| Compound | Space group | System | expt. | Functional | Result |
|---|---|---|---|---|---|
| Nb6MnRh | Pm-3 | (211) surface, ending in 2 Nb over Nb2MnRh | - | r2SCAN | electron work function 3.93 eV |
| Lu$_2$O$_3$ | #63 | (010) biaxial strain, ε = -1% | unstrained Lu2O3 (cubic, Ia-3): density 9.41 g/cm³ (298 K) | r2SCAN | lattice parameter a 3.142 Å; cell parameter along the b axis 10.56 Å; c lattice constant 7.518 Å; calculated density 10.59 g/cm³; mean nearest-neighbour (NN) spacing 2.198 Å; minimum first-shell coordination distance d$_{min}$ of Lu 2.167 Å |
| Hg2Br3I | Cm | at 1 GPa | - | r2SCAN+D3(BJ) | lowest q = 0 optical phonon frequency ν$_{opt}$ (minus sign if imaginary) 16.45 cm^-1 |
| CdSn(As$_{0.25}$P$_{0.75}$)$_2$ | #122 | disordered solid solution | - | r2SCAN+rVV10 | enthalpy of mixing 2.5 meV atom⁻¹; alloy interaction parameter 0.026 eV per shared site; calculated density 5.06 g/cm³; volume in excess of the Vegard's law prediction -0.1 % |